Calculations on Ca₃PBrCl₂ (P4/mmm) with r2SCAN yield a volume of the unit cell of 189.6 Å³ and a number of formula units Z of 1.
Calculations on Fe₃Al₂Pb (P3̄m1) with PBEsol yield a volume of the unit cell of 78.10 Å³, a number of formula units Z of 1 and a volume per atom of 13.02 Å³.
Calculations on V₃O₄ (C2/c) with r²SCAN+U yield a volume of the unit cell of 295.7 Å³ and a number of formula units Z of 4.
Calculations on AlS (R3m) with HSE06+D3 yield a volume of the unit cell (hexagonal axes, Z = 6) of 250.3 Å³ and a volume per atom of 20.86 Å³.
With PET-MAD-S 1.6 (machine-learned potential), we obtain for In3P2Sb (P3m1) a volume of the unit cell of 171.4 Å³, a number of formula units Z of 1 and a volume per atom of 28.57 Å³.
With r2SCAN, we obtain for NiTi2Te6 (P-3m1) a volume of the unit cell (9 atoms) of 242.6 Å³.
With mBEEF, we obtain for Mg3Rh2PdIn3 (P-62m) a volume of the unit cell (Z = 1) of 156.7 Å³.
Calculations on SrCa4Zn (P4/mmm) with r2SCAN yield a volume of the unit cell (6 atoms) of 230.5 Å³.
Calculations on In₄Al₃NP₆ (R3m) with SevenNet-0 (machine-learned potential) yield a volume of the unit cell (hexagonal axes, 42 atoms) of 934.8 Å³.
Calculations on Mn₃Fe₂Pd (P3m1) with HSE06 (remark: not the ground state) yield a volume of the unit cell of 92.43 Å³, a number of atoms in the cell of 6 and a volume per atom of 15.41 Å³.
With PBE, we obtain for GaAlSbAs (I2₁2₁2₁) a volume of the unit cell (16 atoms) of 427.3 Å³.
With r2SCAN, we obtain for BaSn₄Bi (Immm) a volume of the unit cell of 383.0 Å³ and a number of formula units Z of 2.
Calculations on Fe₂RuNi₂Cu (C2) with r2SCAN (remark: doubtful) yield a volume of the unit cell (12 atoms) of 141.4 Å³.
Calculations on ScBiAs₂O₈ (Pnc2) with PBEsol yield a volume of the unit cell of 283.8 Å³ and a number of formula units Z of 2.
Calculations on Fe2Au6Ni (C2/m) with PBEsol yield a volume of the unit cell (Z = 2) of 274.3 Å³ and a volume per atom of 15.24 Å³.
Calculations on ZnYScAl (F4̄3m) with HISS yield a volume of the unit cell of 337.1 Å³ and a number of atoms in the cell of 16.
With r2SCAN, we obtain for Ca₃Ac₂Si₄ (P2₁/c) a volume of the unit cell (18 atoms) of 495.7 Å³ and a volume per atom of 27.54 Å³.
With r²SCAN+rVV10, we obtain for C₁₄H₁₀N₄O₄ (P1̄) a volume of the unit cell of 318.9 Å³ and a number of atoms in the cell of 32.
With PBEsol, we obtain for K3TaSe3S (Cm) a volume of the unit cell of 508.3 Å³ and a number of formula units Z of 2.
With r2SCAN, we obtain for Na₄Cl (R3̄m) a volume of the unit cell (hexagonal axes) of 495.1 Å³, a number of formula units Z of 3 and a volume per atom of 33.01 Å³.
Calculations on Pr₂Sn₂O₇ (Fd3̄m) with r2SCAN yield a volume of the unit cell of 1214 Å³ and a number of atoms in the cell of 88.
Calculations on Y₃Ge (Cmcm) with r2SCAN yield a volume of the unit cell of 457.8 Å³ and a number of atoms in the cell of 16.
With HSE06, we obtain for KTlCu2Br3Cl (P1) a volume of the unit cell of 258.4 Å³, a number of atoms in the cell of 8 and a volume per atom of 32.30 Å³.
Calculations on MoNi₂Zn (P4/mmm) with PET-OMat-S (machine-learned potential) yield a volume of the unit cell of 50.33 Å³ and a number of formula units Z of 1.
Calculations on β-BeO with PET-MAD-S 1.6+D3(BJ) (machine-learned potential) yield a volume of the unit cell (8 atoms) of 56.11 Å³.
With GFN1-xTB (tight binding), we obtain for Ga₆InAlN₈ (P4̄2m) a volume of the unit cell of 212.9 Å³ and a number of formula units Z of 1.
With PBEsol, we obtain for Mg₃SnSi₂O₈ (C2/m) a volume of the unit cell (28 atoms) of 335.6 Å³ and a volume per atom of 11.99 Å³.
Calculations on Sr₂BiVO₆ (Cmc2₁) with r2SCAN yield a volume of the unit cell of 661.6 Å³, a number of atoms in the cell of 40 and a volume per atom of 16.54 Å³.
With MS0, we obtain for LaAgOS (Cmme) a volume of the unit cell (16 atoms) of 314.4 Å³.
Calculations on AgMn₂I₆ (P3̄1m) with r²SCAN+U+rVV10 yield a volume of the unit cell (Z = 1) of 295.6 Å³.
With PBE+D3(BJ), we obtain for 15R-ZnS a volume of the unit cell (hexagonal axes, 30 atoms) of 595.0 Å³ and a volume per atom of 19.83 Å³.
Calculations on NaMgAlS₃ (C2/c) with MACE-MPA-0 (machine-learned potential) yield a volume of the unit cell of 514.9 Å³ and a number of atoms in the cell of 24.